Calculated properties

Task: estimate the optB86b-vdW result for BrRhS (Pmmn).
Answer: volume of the unit cell 131.4 Å³ and number of atoms in the cell 6

Task: estimate the r2SCAN result for MnHfF6 (Fm-3m).
Answer: cell volume V 553.3 Å³, number of atoms in the cell 32 and volume per atom 17.29 Å³